formula, method, remark, energy of formation [eV per atom]
amorphous 51.9SiO2·31.7SrO·5.8La2O3·10.6MgO, r²SCAN, a learned potential made the glass, -3.176